Computed values

Fm-3m TiC(100) on I41/amd ZrSiO4(110)
functional: r2SCAN+rVV10 with HSE06 band edges
remark: this method failed a lab check: a barrier's change between two metals on one substrate
Schottky barrier to the conduction band: 2.08 eV
Schottky barrier to the valence band: 4.41 eV

HfTe2 contact to 1L SnS
functional: r2SCAN+rVV10 with HSE06 band edges
remark: this method failed a lab check: a barrier's change between two contacts, against spectra
Schottky barrier to the conduction band: 1.732 eV
Schottky barrier to the valence band: 0.406 eV

Gd3Si5 on Si(110), with segregated Au
functional: r2SCAN with HSE06 band edges
remark: this method failed its lab check; 4f levels left out
Schottky barrier to the conduction band: 0.52 eV
Schottky barrier to the valence band: 0.60 eV

4H-SiC–a-LuYO3 interface
functional: r2SCAN with hybrid band edges
remark: a learned potential made the glass; this method failed a lab check: barrier for electrons
conduction band discontinuity (barrier for electrons): -0.113 eV

Pt (110)/GdTaO4 (001) Schottky contact
functional: r2SCAN+rVV10 with HSE06 band edges
remark: this method failed a lab check: a barrier's change between two metals on one substrate; 4f levels left out
Schottky barrier to the conduction band: 2.16 eV
Schottky barrier to the valence band: 3.44 eV

CdZnTe2 (110) with an Ir overlayer
functional: r2SCAN with HSE06 band edges
remark: this method failed a lab check: a barrier's change between two contacts on one III–V crystal; this method failed a lab check: a barrier's change between two nitrides or other such compounds on Si or Ge
Schottky barrier to the conduction band: 0.634 eV
Schottky barrier to the valence band: 0.843 eV

3C-SiC (110) with a Pd3P overlayer
functional: r2SCAN with HSE06 band edges
remark: this method failed its lab check
Schottky barrier to the conduction band: 0.39 eV
Schottky barrier to the valence band: 1.83 eV

SiGe–a-Y0.9La0.1O1.29N0.14 interface
functional: r2SCAN with hybrid band edges
remark: a learned potential made the glass; this method failed its lab check
conduction band discontinuity (barrier for electrons): 1.751 eV
valence band discontinuity (barrier for holes): 1.691 eV

I41md NbAs(101) on I41/amd ThSiO4(100)
functional: r2SCAN+rVV10 with HSE06 band edges
remark: this method failed a lab check: a barrier's change between two metals on one substrate
Schottky barrier to the conduction band: 2.30 eV
Schottky barrier to the valence band: 4.51 eV

I4/m Nb5Se4(110) on I-42d AgAlSe2(110), fit 2
functional: r2SCAN+rVV10 with HSE06 band edges
remark: this method failed a lab check: a barrier's change between two metals on one substrate
Schottky barrier to the conduction band: 0.839 eV
Schottky barrier to the valence band: 1.47 eV

4H-SiC–a-B0.6Si0.4O1.03N0.44 interface
functional: r2SCAN with hybrid band edges
remark: a learned potential made the glass; this method failed a lab check: barrier for electrons
conduction band discontinuity (barrier for electrons): 3.712 eV

YCu5 (10-10)/CaIn2P2 (0001) Schottky contact
functional: r2SCAN+rVV10 with HSE06 band edges
remark: this method failed a lab check: a barrier's change between two metals on one substrate
Schottky barrier to the conduction band: 0.91 eV
Schottky barrier to the valence band: 0.23 eV

monolayer MoSi2N4 on HfTe2
functional: r2SCAN+rVV10 with HSE06 band edges
remark: this method failed a lab check: a barrier's change between two contacts, against spectra
Schottky barrier to the conduction band: 1.22 eV
Schottky barrier to the valence band: 1.16 eV

TiSi2 (021) [Cmcm]/AlP (110) Schottky contact
functional: r2SCAN+rVV10 with HSE06 band edges
remark: this method failed a lab check: a barrier's change between two metals on one substrate
Schottky barrier to the conduction band: 0.521 eV
Schottky barrier to the valence band: 1.74 eV

YB12 (110)/ScPdSb (110) Schottky contact
functional: r2SCAN+rVV10 with HSE06 band edges
remark: this method failed a lab check: a barrier's change between two metals on one substrate
Schottky barrier to the conduction band: 0.289 eV
Schottky barrier to the valence band: 0.111 eV

Li on Ga2AsP(110)
functional: r2SCAN with HSE06 band edges
remark: this method failed a lab check: a barrier's change between two contacts on one III–V crystal; this method failed a lab check: a barrier's change between two nitrides or other such compounds on Si or Ge
Schottky barrier to the conduction band: 0.26 eV
Schottky barrier to the valence band: 1.55 eV